Calculated properties

RbMg(CO3)F [P-62m]; r2SCAN meta-GGA; unit cell volume 277.0 Å³; number of atoms in the cell 21
InSn [P63/mmc]; r2SCAN meta-GGA; unit cell volume 115.9 Å³; number of atoms in the cell 4
Sm4N2S3 [C2/m]; r2SCAN+rVV10; unit cell volume (18 atoms) 405.7 Å³; volume per atom 22.54 Å³
Sc4CS3 [I4/mmm]; r2SCAN meta-GGA; unit cell volume 265.9 Å³; number of formula units Z 2; volume per atom 16.62 Å³
Be3WN4 [Pmn21]; r2SCAN+rVV10; unit cell volume 141.6 Å³; number of atoms in the cell 16; volume per atom 8.850 Å³
Ni4Al [P4/mmm]; r2SCAN meta-GGA; unit cell volume 217.6 Å³; number of formula units Z 4; volume per atom 10.88 Å³
Rb5LiO6 [Imm2]; vdW-DF2; unit cell volume 535.9 Å³; number of atoms in the cell 24
Zr4RuCu [Cmmm]; r2SCAN meta-GGA; unit cell volume 230.2 Å³; number of formula units Z 2
Cs3La2PaSe6 [C2/m]; r2SCAN+rVV10; unit cell volume (24 atoms) 832.6 Å³
LaGeSe3 [P21/c]; r2SCAN meta-GGA; unit cell volume (20 atoms) 543.0 Å³
Cs2KGa9 [I-4m2]; r2SCAN meta-GGA; unit cell volume (Z = 2) 606.0 Å³
MnCr3Al4B4 [Cm]; PET-OMat-S (machine-learned potential); unit cell volume (Z = 2) 275.9 Å³
In4TeSe2S [Cm]; SevenNet-0+D3(BJ) (machine-learned potential); unit cell volume 477.4 Å³; number of formula units Z 2
RbKBr2 [P4/mmm]; DFT (PBEsol); unit cell volume 151.4 Å³; number of formula units Z 1
Sr5Cu6ThO12 [P4/mmm]; r2SCAN+rVV10; unit cell volume 337.0 Å³; number of formula units Z 1
LaBC8 [C2/m]; DFT (PBE); unit cell volume 472.8 Å³; number of atoms in the cell 40